Calculated properties

* MgSn(BO3)2 (R-3), F on O's site: r2SCAN with HSE06 band edges (0/1+) CTL above the VBM 4.61 eV, (0/1+) CTL below the CBM 1.23 eV, (1-/0) CTL above the VBM 4.67 eV, (1-/0) CTL below the CBM 1.18 eV
* tetradymite-type Bi<sub>2</sub>Te<sub>2</sub>Se (R-3m, #166), F at the Se position (F<sub>Se</sub>): HSE06 (remark: further charges may be stable) (0/1+) CTL above the VBM 0.71 eV, (0/1+) CTL below the CBM 0.00 eV
* Y3Ga5O12 (Ia-3d), interstitial Ga: DD-RSH-CAM (remark: further charges may be stable) (1+/3+) CTL above the VBM 5.13 eV, (1+/3+) CTL below the CBM 1.67 eV, (0/1+) CTL above the VBM 6.77 eV, (0/1+) CTL below the CBM 0.03 eV
* beta-Si3N4 (P63/m), C on N's site next to Hf on Si's site: HSE06 (remark: some electrons of C_N–Hf_Si(-2) may be the host's own) (2-/1-) CTL above the VBM 5.37 eV, (2-/1-) CTL below the CBM 0.41 eV